Computed values

According to DFT (PBE), tetragonal Ba2RuSnO6 (barium ruthenium tin oxide) (space group P4/mmm, No. 123) has a cell volume V (10 atoms) of 139.5 Å³.

At the DFT (PBE) level, ZnO (space group F-43m) shows a unit-cell volume of 98.57 Å³ and a number of atoms in the cell of 8.